DFT results

compound; space group; theory; ΔHf [eV/atom]
FeIrCl6; P-31c; r2SCAN+U+rVV10; -0.88